Computed values

- ordered Ba<sub>0.2</sub>Sr<sub>0.8</sub>Zn (P4/mmm, #123): DFT-r2SCAN ρ × λ (worst axis) 25.3 ×10⁻¹⁶ Ω m²
- ZrTiVS<sub>6</sub> (Cm, #8): DFT-r2SCAN calculated VBM–CBM gap 0.00 eV